Task: estimate the DFT (r2SCAN) result for SrGaN (P4/nmm) (-1% uniaxial strain along [100]).
Answer: lowest Γ-point phonon frequency excluding acoustic modes (imaginary reported as negative) 56.64 1/cm

Task: estimate the hybrid DFT (HSE06) result for LiMgBr3 (R-3).
Answer: theoretical band gap 5.59 eV

Q: What does DFT (r2SCAN) give for orthorhombic HfTi2Sn (Cmcm, orthorhombic)?
A: The density of states at the Fermi level is 0.51 per eV per atom.

Task: estimate the r2SCAN+rVV10 result for RbAlF4(001) (P4/mbm) covered by YN(100) (Fm-3m).
Answer: separation work 0.237 J/m2, minimum distance across the interface d_min 3.02 angstrom and interfacial dipole 1.10 eV

Task: estimate the DFT (r2SCAN) result for rhombohedral AgHg6F12 (R-3, rhombohedral).
Answer: absorption cross section per unit volume of a small sphere in water from 400 to 700 nm 3.0 μm²/μm³ and absorption cross section per unit volume of a small sphere in water from 700 to 1350 nm 21 μm²/μm³

Task: estimate the DFT (r2SCAN) result for tetragonal ZrTa4Mn5 (P4/mmm, tetragonal).
Answer: modulus of rigidity 112 GPa, Young's modulus 289 GPa, Poisson's ratio 0.29, density 12.5 g/cc, bulk modulus B 230 GPa and universal anisotropy 0.60

Task: estimate the DFT (r2SCAN) result for CdMnOS (P4/nmm) (on the lattice of CdCoOS).
Answer: optical reflectivity at a wavelength of 589 nm 17.34 %, optical constant n at 589 nm 2.075, Im(ñ) at 589 nm 0.766, optical constant n at 193 nm 1.468 and Im(ñ) at 193 nm 1.478

Q: What does SOGGA give for orthorhombic Nb3GaC (Cmcm, orthorhombic)?
A: The density of states within about 0.4 eV of the Fermi energy is 0.449 states/eV per atom.

Task: estimate the DFT (PBEsol) result for Al4GaNAs4 (I-4) (remark: doubtful).
Answer: average electron effective mass 0.30 m₀

Task: estimate the DFT (r2SCAN) result for orthorhombic BaIn4Ga2 (Cmmm, orthorhombic).
Answer: energy width ΔE of the hyperbolic window 0.00 eV and mean ε2 over 800–2500 nm (interband only, no Drude term) 60

Q: What does DFT (r2SCAN) give for SrY2BiSe6 (Pc)?
A: The theoretical band gap is 2.03 eV.

Task: estimate the PBEsol+D3(BJ) result for trigonal MgCd3SSe3 (P3m1, trigonal).
Answer: theoretical minimum vertical band gap 0.903 eV

Q: What does r2SCAN+rVV10 give for monoclinic Ba2SiTe2Se2 (P2_1/m, monoclinic)?
A: The vibrational free energy F_vib at T = 50 K is 24 meV per atom, the vibrational free energy F_vib at T = 100 K is 16 meV per atom, the vibrational free energy F_vib at T = 200 K is -12 meV per atom, the vibrational free energy F_vib at T = 298 K is -52 meV per atom, the vibrational free energy F_vib at T = 600 K is -216 meV per atom and the vibrational free energy F_vib at T = 1000 K is -493 meV per atom.

Q: What does hybrid DFT (HSE06) give for monoclinic sodium phosphate dibasic (P2_1/c, monoclinic)?
A: The theoretical band gap is 6.76 eV.

Task: estimate the DFT (r2SCAN) result for hexagonal LuCuO2 (10-10) (P6_3/mmc, hexagonal).
Answer: surface ionization potential (IP) 4.88 eV

Q: What does r2SCAN+rVV10 give for SrEuAsBr (R3m)?
A: The atomic volume is 31.1 Å³/atom.

Q: What does hybrid DFT (HSE06) give for tetragonal BeCdSi2P4 (110) (I-4, tetragonal) (top layer CdSiP2, then P, from the bulk band edges)?
A: The surface electron affinity χ is 3.67 eV.

Q: What does DFT (r2SCAN) give for orthorhombic Sc6MnIr5 (Cmmm, orthorhombic)?
A: The μ_0M_s is 0.24 T and the spin polarization at EF is 54 %.

Task: estimate the DFT (r2SCAN) result for Pt9AuAl2 (P4/mmm).
Answer: reflectance dip wavelength 700 nm and dip reflectivity R_dip 62 %

Task: estimate the r2SCAN+SOC result for valence-band holes in rhombohedral Y6TeO12 (R-3, rhombohedral).
Answer: Seebeck coefficient α for a doping density of 1e+18/cm³ at 600 K 826 μV/K, Seebeck coefficient α for a doping density of 1e+19/cm³ at 600 K 628 μV/K, Seebeck coefficient α for a doping density of 1e+20/cm³ at 600 K 429 μV/K and Seebeck coefficient α for a doping density of 1e+21/cm³ at 600 K 231 μV/K

Q: What does r2SCAN+SOC give for valence-band holes in monoclinic Ba2SiSe3S (P2_1/m, monoclinic)?
A: The maximum PF/τ at 300 K is 16 ×10¹⁰ W/(m K² s), the maximum PF/τ at 600 K is 30 ×10¹⁰ W/(m K² s) and the maximum PF/τ at 900 K is 38 ×10¹⁰ W/(m K² s).

Task: estimate the DFT (r2SCAN) result for hexagonal SrAu3Ga (P6_3/mmc, hexagonal).
Answer: B0 76 GPa

Q: What does r2SCAN+SOC give for trigonal PbMnVCl6 (P-31c, trigonal)?
A: The magnetic anisotropy constant K is -0.19 MJ/m³ and the magnetocrystalline energy is -0.13 meV per magnetic atom.

Q: What does WC give for the Pt_Ag defect (site 2 of 2) in monoclinic LaAg4In8 (C2/m, monoclinic) (25% Pt)?
A: The density of states within about 0.4 eV of the Fermi energy is 0.347 states/eV per atom.

Task: estimate the DFT (r2SCAN) result for monoclinic CaNbF7 (P2_1/m, monoclinic).
Answer: vibrational free energy F_vib at T = 50 K 56 meV per atom, vibrational free energy F_vib at T = 100 K 54 meV per atom, vibrational free energy F_vib at T = 200 K 42 meV per atom, vibrational free energy F_vib at T = 298 K 22 meV per atom, vibrational free energy F_vib at T = 600 K -76 meV per atom and vibrational free energy F_vib at T = 1000 K -264 meV per atom

Task: estimate the r2SCAN+U result for MnGeF6 (R-3).
Answer: avg. Bader charge (Mn) 1.71 e, avg. Bader charge (Ge) 2.82 e and avg. Bader charge (F) -0.76 e

Task: estimate the hybrid DFT (HSE06) result for triclinic CuC3N7H4 (P-1, triclinic).
Answer: theoretical band gap 2.49 eV

Task: estimate the r2SCAN with HSE06 band edges result for S vacancy in MgIn2S4 (Fd-3m) (in the growth that favours it most) (remark: further charges may be stable).
Answer: defect formation energy at mid-gap 0.88 eV

Task: estimate the hybrid DFT (HSE06) result for tetragonal strontium hydride bromide (P4/nmm, tetragonal).
Answer: theoretical minimum direct band gap 4.79 eV

Q: What does DFT (LDA) give for rhombohedral barium hexafluoroplatinate(IV) (R-3m, rhombohedral)?
A: The lowest Γ-point phonon frequency excluding acoustic modes (imaginary reported as negative) is -87.51 1/cm.

Task: estimate the DFT (r2SCAN) result for hexagonal Zr4GaC3 (P6_3/mmc, hexagonal).
Answer: real relative permittivity (n² − k²) at 633 nm 1.9 and imaginary permittivity ε″ at 633 nm 18

Task: estimate the DFT (r2SCAN) result for orthorhombic Y6Mg5Ag (Cmmm, orthorhombic).
Answer: real relative permittivity (n² − k²) at 633 nm -2.9 and imaginary permittivity ε″ at 633 nm 17